Q: What does Boltzmann equation in r2SCAN give for triclinic lutetium zirconium oxide Lu4Zr3O12 [P-1, triclinic]?
A: The share of the lattice thermal conductivity that is tunnelling between modes at 300 K by the Boltzmann equation in r2SCAN is 9.94 %, the ratio of the best direction's lattice thermal conductivity to the worst's at 300 K by the Boltzmann equation in r2SCAN is 1.37, the lattice thermal conductivity in r2SCAN at 300 K in the worst direction is 4.13 W/(m K), the mean width of the phonons, as a share of their frequency, at 300 K by the Boltzmann equation in r2SCAN is 2.43 % and the mean lattice thermal conductivity at 300 K by the Boltzmann equation in r2SCAN is 4.91 W/(m K).